Formula & Space group & Theory & Calculated band gap E_g [eV] \\
\hline
Ca3LuNP2 & Immm, orthorhombic & PBEsol+SOC & 0.26 \\